Computed values

## Au4ZrY (P4/mmm)
DFT (r2SCAN) results
worst-axis ρ0λ: 52.8 ×10⁻¹⁶ Ω m²

## In3Pt2TiY2 (Amm2)
DFT (r2SCAN) results
worst-axis ρ0λ: 33.0 ×10⁻¹⁶ Ω m²

## IrCaGe2 (Cmcm)
DFT (r2SCAN) results
worst-axis ρ0λ: 25.0 ×10⁻¹⁶ Ω m²

## AlMnV4 (C2/m)
DFT (r2SCAN) results
worst-axis ρ0λ: 28.3 ×10⁻¹⁶ Ω m²

## TlRbSb (C2/m)
r2SCAN+rVV10 results
worst-axis ρ0λ: 212 ×10⁻¹⁶ Ω m²

## La4RhGe (C2/c)
DFT (r2SCAN) results
worst-axis ρ0λ: 44.6 ×10⁻¹⁶ Ω m²

## ZnPtBa (Pnma)
DFT (r2SCAN) results
worst-axis ρ0λ: 32.9 ×10⁻¹⁶ Ω m²

## YAu4Sn (P6/mmm)
DFT (r2SCAN) results
worst-axis ρ0λ: 22.4 ×10⁻¹⁶ Ω m²

## AlFeMn2 (Pmm2)
DFT (r2SCAN) results
worst-axis ρ0λ: 122 ×10⁻¹⁶ Ω m²

## Ca4Sb2N (I4/mmm)
r2SCAN+rVV10 results
worst-axis ρ0λ: 46.2 ×10⁻¹⁶ Ω m²

## MgCuZn11 (C2/m)
DFT (r2SCAN) results
worst-axis ρ0λ: 10.4 ×10⁻¹⁶ Ω m²

## YbN2H4 (I4_1/amd)
DFT (r2SCAN) results
worst-axis ρ0λ: 87.0 ×10⁻¹⁶ Ω m²
spin polarization P of the electric current: 60 %

## InFe2Hf3 (P4/mmm)
DFT (r2SCAN) results
worst-axis ρ0λ: 22.5 ×10⁻¹⁶ Ω m²
spin polarization P of the electric current: 50 %

## Cd4LaSr3 (P4/mmm)
DFT (r2SCAN) results
worst-axis ρ0λ: 30.5 ×10⁻¹⁶ Ω m²
spin polarization P of the electric current: -9 %

## Hf3SnB (Cmcm)
DFT (r2SCAN) results
worst-axis ρ0λ: 29.2 ×10⁻¹⁶ Ω m²

## Ta4V2Ge3C3 (C2/c)
DFT (r2SCAN) results
worst-axis ρ0λ: 19.1 ×10⁻¹⁶ Ω m²